Compound; Space group; Case; Theory; Remark; Result; expt.
ordered Sc0.25Al0.75N; Pm-3m; at 12 gigapascals; GW (G0W0 from PBE); -; calculated direct band gap 3.490 eV; -
RbLiBe2As2; P-3m1; -; DFT (r2SCAN); -; calculated band gap 1.42 eV; -
TaTiGe2; P4/mmm; -; MACE-MPA-0 (machine-learned potential); doubtful: the cell is unstable against strain in DFT; "stiffness matrix element C11 202.8 GPa; stiffness matrix element C12 148.5 GPa; stiffness matrix element C13 154.9 GPa; stiffness matrix element C33 223.9 GPa; stiffness matrix element C44 30.03 GPa"; -
10H-SiC; P3m1; -; DFT (PBE); -; "theoretical density 3.13 g/cm³; E_hull (compound itself excluded from the hull) 72 meV/atom; energy of cohesion 6.34 eV atom⁻¹"; "SiC (phase not stated): density = 3.22 g/cm³ (whisker); SiC (β, F-43m): cohesive energy = 1227 kJ/mol (0 K, from formation enthalpies)"
HgBe3Te4; P-43m; -; PET-OMAD-S (machine-learned potential); -; bulk elastic modulus 54 GPa; -
Cr3F8; P2; -; DFT (r2SCAN); -; "largest local moment 3.00 Bohr magnetons; magnetic polarization J 0.32 T; energy gain of the FM state over the most stable alternative spin configuration -8 meV per magnetic atom"; -
tetragonal SrC2; I4/mmm; +1% uniaxial strain along [110]; DFT (PBE); -; "strain energy per atom 0.409 meV/atom; stress along the uniaxial loading direction (positive for tension) 0.791 GPa"; -
L12 Pt3Sn; Pm-3m; -; DFT (r2SCAN); -; "D(E) averaged from about 0.2 eV below to about 0.2 eV above E_F 0.278 states/eV per atom; Fermi-surface average of v_F 3.259 10⁵ m/s; direction-averaged ω_p 2.358 eV; orientation-averaged ρλ product 31.58 10⁻¹⁶ Ω m²"; -
YB6; Pm-3m; -; DFT (PBEsol); -; ΔE_f -0.40 eV atom⁻¹; -
Mn4PN5; C222; -; DFT (r2SCAN); -; "theoretical density 4.90 g/cm³; E_hull (compound itself excluded from the hull) 41 meV/atom; energy of cohesion 4.63 eV atom⁻¹; N(E_F) 0.26 per eV per atom"; -
NaCo(CO3)2; P-3; -; DFT (r2SCAN); -; "theoretical density 3.20 g/cm³; E_hull (compound itself excluded from the hull) 53 meV/atom; energy of cohesion 5.30 eV atom⁻¹"; -
pyrite-type MgTe2; -; +3% equibiaxial strain in (111), other strain components zero; DFT (PBEsol); doubtful; low-frequency dielectric constant 15.4; -
P3O2I7; Pm; -; optB86b-vdW; -; calculated band gap 1.12 eV; -
Pb4Cs4Cl3F9; P4mm; -; DFT (PBEsol); -; ΔE_f -2.26 eV atom⁻¹; -
IrCaB2; Pnma; -; DFT (PBEsol); -; net spin moment 0.00 μB per atom; -
Ga2Co2Ge; P-4c2; -; DFT (PBE); -; "theoretical density 7.91 g/cm³; E_hull (compound itself excluded from the hull) 60 meV/atom; energy of cohesion 3.98 eV atom⁻¹; N(E_F) 0.26 per eV per atom"; -
TlHgBr3; Pnma; -; r2SCAN+rVV10; -; V/N 30.6 Å^3/atom; -
SnCs2O2S; Cmcm; -; r2SCAN+rVV10; -; ΔE_f -1.69 eV atom⁻¹; -
Zr3TiOs3Si2; P-62m; -; DFT (r2SCAN); -; net spin moment 0.00 μB per atom; -
Zn3P2O8; C2/c; -; HSE06@PBE; -; calculated band gap 5.31 eV; -
Mo2Ta; I4/mmm; -; DFT (PBE); -; softest optical mode frequency at q = 0 (negative if unstable) 163.4 1/cm; -
zinc-blende BeS; F-43m; -; DFT (PBEsol); -; V/N 14.2 Å^3/atom; -
Y2MgAgPb2; Immm; no spin; DFT (r2SCAN); -; V/N 25.7 Å^3/atom; -
GaOsY; Pnma; -; DFT (r2SCAN); -; "G-modulus 37 GPa; E-modulus 101 GPa"; -